- LiPbBO$_3$ in P3, No. 143: r²SCAN formation energy per atom -2.08 eV atom⁻¹